Experimental results

Experiment gives Er (c-axis component, cone helical phase, for Er, along c) an ordered moment of 7.6 μB.
Experiments find that AlFe3 (Fe A site, ordered alloy, for Fe) has an ordered moment of 1.5 μB.
Experiments find that CrSe (only the component perpendicular to c; non-collinear umbrella structure, total moment is larger, for Cr, in the basal plane) has an ordered moment of 2.9 μB.
Experiment gives Nd2Fe12Si2BH1.9 (P42/mnm, 4e site, for Fe, 2 K) an ordered moment of 2.3 μB.
Experiments find that NpBe13 (Fm-3c, NaZn13 type, second of two moments, noncollinear, for Np) has an ordered moment of 0.94 μB.